Calculated properties

Compound	Symmetry	Method	Result
α-elemental magnesium	-	PBE	unit-cell volume 47.27 Å³; number of atoms in the cell 2; volume per atom 23.64 Å³
Zr2AlN MAX phase	-	PBE	unit-cell volume 132.1 Å³; number of atoms in the cell 8
TiZrO4	#166	SevenNet-0 (machine-learned potential)	unit-cell volume (hexagonal axes) 186.9 Å³; number of atoms in the cell 18; volume per atom 10.38 Å³
Al4NP2Bi	#115	r2SCAN	unit-cell volume (8 atoms) 156.1 Å³
In2Al3O8	#12	MACE-MPA-0 (machine-learned potential)	unit-cell volume 283.4 Å³; number of atoms in the cell 26
orthorhombic bismuth metasilicate	#36	HSE06	unit-cell volume (Z = 4) 451.0 Å³; volume per atom 14.09 Å³
Ag2Cu7Sn2Sb	P3m1	SevenNet-l3i5 (machine-learned potential)	unit-cell volume (12 atoms) 190.2 Å³
Li5AgO3	#11	r2SCAN	unit-cell volume (Z = 2) 175.3 Å³
ZrNi15In4	#123	r2SCAN	unit-cell volume 253.4 Å³; number of atoms in the cell 20
AuPbAs	#156	SevenNet-l3i5 (machine-learned potential)	unit-cell volume (3 atoms) 74.31 Å³
zinc silicon diarsenide	#156	PBE	unit-cell volume (4 atoms) 91.23 Å³
K4Ta3NbO12	Im-3m	r2SCAN	unit-cell volume (40 atoms) 510.5 Å³; volume per atom 12.76 Å³